{"formula": "GaAl3As4", "sg": "P-43m", "case": "Eu on Ga's site, in the growth that favours it most", "xc": "r2SCAN with HSE06 band edges", "energy of formation for net charge +2 with the electron chemical potential at the VBM [eV]": 2.97, "energy of formation for net charge 0 with the electron chemical potential at the VBM [eV]": 2.41, "energy of formation for net charge -1 with the electron chemical potential at the VBM [eV]": 3.30}
{"formula": "orthorhombic ordered Cd₀.₂Zn₀.₈Te₀.₈S₀.₂", "sg": "Imm2, orthorhombic", "case": "cerium dopant on a cadmium site, in the growth that favours it most", "xc": "r2SCAN+rVV10 with HSE06 band edges", "remark": "further charges may be stable", "energy of formation for net charge +2 with the electron chemical potential at the VBM [eV]": 0.95, "energy of formation for net charge +1 with the electron chemical potential at the VBM [eV]": 0.41, "energy of formation for net charge 0 with the electron chemical potential at the VBM [eV]": 2.20}
{"formula": "orthorhombic Pt₃Rb₂S₄", "sg": "Fmmm, orthorhombic", "case": "interstitial sulfur, in the growth that favours it most", "xc": "r2SCAN+rVV10 with HSE06 band edges", "remark": "further charges may be stable", "energy of formation for net charge 0 with the electron chemical potential at the VBM [eV]": 1.79, "energy of formation for net charge -1 with the electron chemical potential at the VBM [eV]": 4.26, "energy of formation for net charge -2 with the electron chemical potential at the VBM [eV]": 6.87}
{"formula": "frankdicksonite (barium difluoride)", "case": "manganese dopant on a barium site, in the growth that favours it most", "xc": "r2SCAN with HSE06 band edges", "energy of formation for net charge +2 with the electron chemical potential at the VBM [eV]": -5.55, "energy of formation for net charge +1 with the electron chemical potential at the VBM [eV]": -2.69, "energy of formation for net charge -1 with the electron chemical potential at the VBM [eV]": 8.59, "energy of formation for net charge -2 with the electron chemical potential at the VBM [eV]": 16.52, "energy of formation for net charge -3 with the electron chemical potential at the VBM [eV]": 25.24}
{"formula": "monoclinic CuNdS₂", "sg": "P2₁/c, monoclinic", "case": "interstitial neodymium, in the growth that favours it most", "xc": "r2SCAN with HSE06 band edges", "remark": "further charges may be stable", "energy of formation for net charge +3 with the electron chemical potential at the VBM [eV]": 1.15, "energy of formation for net charge +2 with the electron chemical potential at the VBM [eV]": 2.62, "energy of formation for net charge +1 with the electron chemical potential at the VBM [eV]": 4.25, "energy of formation for net charge 0 with the electron chemical potential at the VBM [eV]": 6.30}
{"formula": "Ba2InSbSe5", "sg": "Cmc21", "case": "Sb vacancy, in the growth that favours it most", "xc": "r2SCAN+rVV10 with HSE06 band edges", "remark": "By its imaginary polar vibration the perfect crystal would distort at 0 K, and these numbers are for the undistorted form", "energy of formation for net charge +1 with the electron chemical potential at the VBM [eV]": 0.93, "energy of formation for net charge -3 with the electron chemical potential at the VBM [eV]": 2.53}
{"formula": "pyrochlore scandium pyrosilicate", "case": "interstitial scandium, in the growth that favours it most", "xc": "r2SCAN with HSE06 band edges", "remark": "further charges may be stable", "energy of formation for net charge +3 with the electron chemical potential at the VBM [eV]": -4.10, "energy of formation for net charge +2 with the electron chemical potential at the VBM [eV]": -0.32, "energy of formation for net charge +1 with the electron chemical potential at the VBM [eV]": 3.69}
{"formula": "Sr2Bi2O5", "sg": "P21/m", "case": "Sr on Bi's site, site 2e at 0.62 0.25 0.04, in the growth that favours it most", "xc": "r2SCAN with HSE06 band edges", "remark": "further charges may be stable", "energy of formation for net charge +3 with the electron chemical potential at the VBM [eV]": 1.40, "energy of formation for net charge +2 with the electron chemical potential at the VBM [eV]": 0.68, "energy of formation for net charge +1 with the electron chemical potential at the VBM [eV]": 1.10, "energy of formation for net charge 0 with the electron chemical potential at the VBM [eV]": 2.08, "energy of formation for net charge -1 with the electron chemical potential at the VBM [eV]": 3.08}
{"formula": "tetragonal CdAg₂O₄", "sg": "I4₁/a, tetragonal", "case": "silver-on-cadmium antisite, in equilibrium with the phases into which the crystal would decompose", "xc": "r2SCAN with HSE06 band edges", "energy of formation for net charge 0 with the electron chemical potential at the VBM [eV]": 0.84, "energy of formation for net charge -1 with the electron chemical potential at the VBM [eV]": 2.67}
{"formula": "Sr3Ge2B6O16", "sg": "P-1", "case": "N on O's site, site 2i at 0.29 0.96 0.69, in the growth that favours it most", "xc": "r2SCAN with HSE06 band edges", "energy of formation for net charge +1 with the electron chemical potential at the VBM [eV]": 1.75, "energy of formation for net charge 0 with the electron chemical potential at the VBM [eV]": 3.00, "energy of formation for net charge -1 with the electron chemical potential at the VBM [eV]": 5.47}
{"formula": "MgCdTe2", "sg": "Pmc21", "case": "Li on Mg's site, in the growth that favours it most", "xc": "r2SCAN+rVV10 with HSE06 band edges", "energy of formation for net charge +1 with the electron chemical potential at the VBM [eV]": 1.06, "energy of formation for net charge 0 with the electron chemical potential at the VBM [eV]": 1.14, "energy of formation for net charge -1 with the electron chemical potential at the VBM [eV]": 1.39}
{"formula": "tetragonal PdB₂O₄", "sg": "I4̄2d, tetragonal", "case": "carbon dopant on an oxygen site, site 16e at 0.07 0.66 0.25, in the growth that favours it most", "xc": "r2SCAN with HSE06 band edges", "remark": "further charges may be stable", "energy of formation for net charge 0 with the electron chemical potential at the VBM [eV]": 6.18}
{"formula": "monoclinic Ca₅SrO₆", "sg": "C2/m, monoclinic", "case": "strontium-on-calcium antisite, site 4g at 0 0.33 0, in the growth that favours it most", "xc": "r2SCAN with HSE06 band edges", "energy of formation for net charge 0 with the electron chemical potential at the VBM [eV]": 0.19}
{"formula": "orthorhombic Ge₄Se₉", "sg": "Pca2₁, orthorhombic", "case": "iodine dopant on a selenium site, site 4a at 0.15 0.3 0.09, in the growth that favours it most", "xc": "r2SCAN+rVV10 with HSE06 band edges", "energy of formation for net charge +1 with the electron chemical potential at the VBM [eV]": 0.93, "energy of formation for net charge 0 with the electron chemical potential at the VBM [eV]": 2.11, "energy of formation for net charge -1 with the electron chemical potential at the VBM [eV]": 3.43}
{"formula": "orthorhombic Cd₂MgS₃", "sg": "Imm2, orthorhombic", "case": "hydrogen at an interstitial site, in the growth that favours it most", "xc": "r2SCAN with HSE06 band edges", "energy of formation for net charge +1 with the electron chemical potential at the VBM [eV]": 0.00, "energy of formation for net charge -1 with the electron chemical potential at the VBM [eV]": 4.38}
{"formula": "rhombohedral ZnInGaO₄ (IGZO)", "sg": "R3m, rhombohedral", "case": "rhodium dopant on an indium site, in the growth that favours it most", "xc": "r2SCAN with HSE06 band edges", "energy of formation for net charge +3 with the electron chemical potential at the VBM [eV]": -0.90, "energy of formation for net charge +2 with the electron chemical potential at the VBM [eV]": -1.79, "energy of formation for net charge +1 with the electron chemical potential at the VBM [eV]": -1.21, "energy of formation for net charge 0 with the electron chemical potential at the VBM [eV]": 0.15}
{"formula": "Pr2O2Te", "sg": "I4/mmm", "case": "interstitial Te, in the growth that favours it most", "xc": "r2SCAN with HSE06 band edges", "remark": "further charges may be stable", "energy of formation for net charge 0 with the electron chemical potential at the VBM [eV]": 1.98}
{"formula": "scheelite-type ZnSrF₄", "case": "oxygen dopant on a fluorine site, in the growth that favours it most", "xc": "r2SCAN with HSE06 band edges", "energy of formation for net charge +2 with the electron chemical potential at the VBM [eV]": -0.87, "energy of formation for net charge 0 with the electron chemical potential at the VBM [eV]": 1.98, "energy of formation for net charge -1 with the electron chemical potential at the VBM [eV]": 5.50}
{"formula": "GaAlSb2", "sg": "I-42d", "case": "Sb on Ga's site, in the growth that favours it most", "xc": "r2SCAN+rVV10 with HSE06 band edges", "energy of formation for net charge -4 with the electron chemical potential at the VBM [eV]": 7.84}
{"formula": "spinel Sc₂ZnO₄", "case": "aluminum dopant on a zinc site, in the growth that favours it most", "xc": "r2SCAN with HSE06 band edges", "energy of formation for net charge +1 with the electron chemical potential at the VBM [eV]": -2.62, "energy of formation for net charge 0 with the electron chemical potential at the VBM [eV]": 2.24}
{"formula": "alpha-diarsenic tritelluride", "case": "germanium dopant on an arsenic site, site 4i at 0.29 0 0.86, in the growth that favours it most", "xc": "r2SCAN+rVV10 with HSE06 band edges", "remark": "further charges may be stable", "energy of formation for net charge 0 with the electron chemical potential at the VBM [eV]": 0.48, "energy of formation for net charge -1 with the electron chemical potential at the VBM [eV]": 0.57}
{"formula": "monoclinic Al₇BN₈", "sg": "Cm, monoclinic", "case": "chromium dopant on an aluminum site, site 4b at 0.34 0.24 0.17, in the growth that favours it most", "xc": "r2SCAN with HSE06 band edges", "energy of formation for net charge -3 with the electron chemical potential at the VBM [eV]": 14.82}
{"formula": "akimotoite (magnesium metasilicate)", "case": "lithium dopant on a magnesium site, in the growth that favours it most", "xc": "r2SCAN with HSE06 band edges", "remark": "further charges may be stable", "energy of formation for net charge +1 with the electron chemical potential at the VBM [eV]": 1.64, "energy of formation for net charge 0 with the electron chemical potential at the VBM [eV]": 1.42, "energy of formation for net charge -1 with the electron chemical potential at the VBM [eV]": 3.09}
{"formula": "hexagonal boron nitride", "case": "ruthenium dopant on a boron site, in the growth that favours it most", "xc": "r2SCAN+rVV10 with HSE06 band edges", "energy of formation for net charge +1 with the electron chemical potential at the VBM [eV]": 3.99, "energy of formation for net charge 0 with the electron chemical potential at the VBM [eV]": 5.96, "energy of formation for net charge -1 with the electron chemical potential at the VBM [eV]": 9.15, "energy of formation for net charge -2 with the electron chemical potential at the VBM [eV]": 14.41, "energy of formation for net charge -3 with the electron chemical potential at the VBM [eV]": 19.85}
{"formula": "orthorhombic SnBeAsP", "sg": "I2₁2₁2₁, orthorhombic", "case": "tin vacancy, in the growth that favours it most", "xc": "r2SCAN with HSE06 band edges", "energy of formation for net charge +2 with the electron chemical potential at the VBM [eV]": 1.98, "energy of formation for net charge +1 with the electron chemical potential at the VBM [eV]": 1.81, "energy of formation for net charge 0 with the electron chemical potential at the VBM [eV]": 1.96, "energy of formation for net charge -1 with the electron chemical potential at the VBM [eV]": 4.28, "energy of formation for net charge -2 with the electron chemical potential at the VBM [eV]": 5.22, "energy of formation for net charge -3 with the electron chemical potential at the VBM [eV]": 6.45}
{"formula": "cinnabar-type mercury(II) selenide", "case": "selenium-on-mercury antisite, in the growth that favours it most", "xc": "r2SCAN+rVV10 with HSE06 band edges", "remark": "further charges may be stable", "energy of formation for net charge 0 with the electron chemical potential at the VBM [eV]": 0.76}
{"formula": "Hf2ON2", "sg": "I4/mmm", "case": "N vacancy, in the growth that favours it most", "xc": "r2SCAN with HSE06 band edges", "remark": "further charges may be stable", "energy of formation for net charge +3 with the electron chemical potential at the VBM [eV]": -1.47, "energy of formation for net charge 0 with the electron chemical potential at the VBM [eV]": 3.18}
{"formula": "trigonal ordered AgIn₀.₅Ga₀.₅O₂", "sg": "P3̄m1, trigonal", "case": "silver vacancy, in equilibrium with the phases into which the crystal would decompose", "xc": "r2SCAN with HSE06 band edges", "energy of formation for net charge 0 with the electron chemical potential at the VBM [eV]": 2.28, "energy of formation for net charge -1 with the electron chemical potential at the VBM [eV]": 2.39}
{"formula": "monoclinic Zn₂As₂O₇ (zinc pyroarsenate)", "sg": "C2/c, monoclinic", "case": "arsenic-on-zinc antisite, site 8f at 0.02 0.19 0.04, in the growth that favours it most", "xc": "r2SCAN with HSE06 band edges", "remark": "further charges may be stable", "energy of formation for net charge +1 with the electron chemical potential at the VBM [eV]": -1.31}
{"formula": "bixbyite diindium trioxide", "case": "tantalum dopant on an indium site, site 24d at 0.28 0 0.25, in the growth that favours it most", "xc": "r2SCAN with HSE06 band edges", "remark": "further charges may be stable; Its formation energy is below zero at every Fermi level, so either the crystal takes up this defect in bulk, or a competing phase that would limit it isn't listed", "energy of formation for net charge +2 with the electron chemical potential at the VBM [eV]": -5.37, "energy of formation for net charge +1 with the electron chemical potential at the VBM [eV]": -2.87, "energy of formation for net charge 0 with the electron chemical potential at the VBM [eV]": -0.30}
{"formula": "triclinic Ca₂BaSi₃O₉", "sg": "P1̄, triclinic", "case": "fluorine dopant on an oxygen site, site 2i at 0.4 0.11 0.23, in the growth that favours it most", "xc": "r2SCAN with HSE06 band edges", "energy of formation for net charge +1 with the electron chemical potential at the VBM [eV]": -2.72, "energy of formation for net charge 0 with the electron chemical potential at the VBM [eV]": 2.59, "energy of formation for net charge -1 with the electron chemical potential at the VBM [eV]": 7.04}
{"formula": "tetragonal ordered Ga₀.₇₅Al₀.₂₅P", "sg": "I4̄2m, tetragonal", "case": "phosphorus vacancy, in the growth that favours it most", "xc": "r2SCAN with HSE06 band edges", "remark": "further charges may be stable", "energy of formation for net charge +3 with the electron chemical potential at the VBM [eV]": 1.35, "energy of formation for net charge +2 with the electron chemical potential at the VBM [eV]": 1.54, "energy of formation for net charge +1 with the electron chemical potential at the VBM [eV]": 1.67, "energy of formation for net charge 0 with the electron chemical potential at the VBM [eV]": 2.96, "energy of formation for net charge -1 with the electron chemical potential at the VBM [eV]": 4.27, "energy of formation for net charge -2 with the electron chemical potential at the VBM [eV]": 6.45}